DFT results

compound & space group & system & functional & remark & result \\
\hline
Zr₅NiZn₄ & P4/mmm, #123 & - & r2SCAN meta-GGA & - & shear modulus of elasticity 42.8 GPa; tensile modulus 115 GPa; Poisson's ratio ν 0.34; volumetric mass density 7.17 g/cm3; bulk modulus 117 GPa; AU 0.86 \\
cubic scandium oxide & Ia3̄, #206 & F substituting for O & HSE06 hybrid DFT & - & net spin magnetic moment ms at defect charge +1 0 Bohr magnetons; net spin magnetic moment ms at defect charge 0 1 Bohr magnetons; net spin magnetic moment ms at defect charge -1 0 Bohr magnetons \\
RbSeF₅ & Pnma, #62 & - & r²SCAN shifted to the HSE06 gap & - & long-wavelength refractive index 1.53; ε∞ 2.34; index of refraction n for 589 nm light 1.54; optical anisotropy Δn in the long-wavelength limit 0.104; Δn(589 nm) 0.111; Vd 53 \\
Ag₂SnSiTe₄ & Fmm2, #42 & - & r²SCAN + SOC & The undoped crystal's own electrons and holes change the coefficient by 10 μV/K or more up to 10¹⁸ per cm³ at 600 K and up to 10¹⁹ at 900 K, and the second set's often at heavier doping and lower temperature too. Those values, of which some even have their sign reversed, hang on the gap, and on giving electrons and holes the same relaxation time. r2SCAN usually makes a gap too narrow. HSE06 gives these bands a gap of 0.70 eV & intrinsic Seebeck coefficient at 300 K -167 μV K⁻¹; intrinsic Seebeck coefficient at 600 K -68 μV K⁻¹; intrinsic Seebeck coefficient at 900 K -64 μV K⁻¹ \\